Calculated properties

tetragonal zircon BiVO4; DFT-LDA; calculated band gap 2.39 eV
Li4Ca(BO3)2 (space group Pnnm), Be substituting for B, growth conditions most conducive to defect formation; r²SCAN with HSE06 band edges; ΔH_f (E_F = E_VBM + E_g/2) -0.10 eV
NbSeS (space group P-3m1); r²SCAN+rVV10; bare conduction-electron plasma energy E_p 1.63 eV; lowest bare plasma energy over all polarisations 1.18 eV; lowest bulk plasmon energy 0.51 eV; transparency bandwidth above the plasmon resonance 0.54 eV; solar-weighted absorptance of an optically thick sample 67 %; T_vis of a 10 nm film 49 %
Mn11Pd21 (space group P4/mmm), temp. 600 K; r²SCAN; 50% quantile of the κ_L-weighted phonon frequency distribution 56 cm-1; 90% quantile of the κ_L-weighted phonon frequency distribution 134 cm-1
Li3TbBi2 (space group P-3m1); r²SCAN; position of the reflectivity dip 510 nm; reflectivity at the dip 39 %
HfZr2MoC4 (11-20) (space group R3m), slab thickness = 6.5 Å; r²SCAN+SOC (remark: doubtful: it includes the strain energy of another functional's geometry); surface formation energy 3.08 J m⁻²
TaPd6Te (space group P4/mmm); r²SCAN; elastic stiffness constant C11 232 GPa; elastic stiffness constant C12 137 GPa; elastic stiffness constant C13 122 GPa; elastic stiffness constant C33 197 GPa; elastic stiffness constant C44 23.8 GPa; elastic stiffness constant C66 92.8 GPa
Ag2AlTi2S6 (space group C2/m); r²SCAN; calculated band gap 0.31 eV
Ge (111) covered by BaZnO2 (10-10), lattice match 3; r²SCAN+rVV10; separation work 1.47 J m⁻²; shortest nearest-neighbor distance across the interface 1.78 Å; interface dipole Δ -1.49 eV
FrRhH4 (space group C2/c); r²SCAN; m_e* (16° from c*) 0.31 m_0; electron m* (∥ b) 0.79 m_0; electron effective mass at 16° from the a axis 1.4 m_0
Sr in Ir at 750 K; r²SCAN; GB segregation free energy -2.454 eV; E_seg,min -2.920 eV; ΔV per solute atom 10.416 Å3
Nb12WO33 (space group C2); r²SCAN; average Bader volume of Nb 9.4 Å3; average Bader volume of W 10.8 Å3; average Bader volume of O 15.1 Å3